According to DFT-r2SCAN, TaPt2 [Immm, No. 71] has a magnetic moment per formula unit of 0.00 μB.